Within GGA-PBEsol, Cs2 F6 Rb1 Rh1 (R-3) is found to have a unit cell volume (hexagonal axes, Z = 3) of 583.1 Å³.
Within r²SCAN, Sc2 Y1 (P6/mmm) is found to have a unit-cell volume (3 atoms) of 83.55 Å³.
Within EAM (force field), Pt4Al (I4/m) is found to have a unit cell volume (Z = 2) of 150.1 Å³.
Within GGA-PBE, Ga4PAs2Sb (Amm2) is found to have a unit-cell volume of 392.4 Å³ and a number of formula units Z of 2.
Within r²SCAN, Magnéli phase V5O9 is found to have a unit-cell volume (28 atoms) of 279.2 Å³.
F4 Rb1 Sb1 (C2) was studied in r²SCAN, where its unit-cell volume (12 atoms) equals 231.4 Å³.
Within r²SCAN, TiNb6S8 (P2/m) is found to have a unit-cell volume (15 atoms) of 248.1 Å³.
ordered AlAs0.25Sb0.75 (P-43m) was studied in GGA-PBEsol, where its cell volume (8 atoms) equals 221.1 Å³.
Within rVV10, InAlP2 (P-4m2) is found to have a unit cell volume of 94.50 Å³ and a number of formula units Z of 1.
O1 S1 Si1 (I2_12_12_1) was studied in r²SCAN, where its unit cell volume equals 221.9 Å³ and its number of atoms in the cell equals 12.
Within GGA-PBEsol, Hf3 O8 Zr1 (P-4m2) is found to have a volume of the unit cell of 130.4 Å³ and a number of formula units Z of 1.
Within PET-OMat-S (machine-learned potential), Cr1 N4 V2 W1 (P-6m2) is found to have a unit cell volume of 71.73 Å³ and a number of formula units Z of 1.